r2SCAN+rVV10 run on glassy TiAlLaOx (Ti:Al:La = 63:20:17) (remark: a learned potential made the glass) finished: minimum thermal conductivity κ_min at 300 K from the Cahill model = 1.2 W/m-K, glass-limit thermal conductivity from Cahill's formula for T ≫ ΘD = 1.4 W/m-K, longitudinal sound speed cL = 6.40 km s⁻¹, transverse speed of sound = 3.30 km s⁻¹